Within GGA-PBE, ScBC (P63/mmc) is found to have a unit cell volume of 53.76 Å³ and a number of atoms in the cell of 6.
Within PET-OMat-S (machine-learned potential), Zr4GeSi (P4/mcc) is found to have a unit cell volume of 237.7 Å³ and a number of atoms in the cell of 12.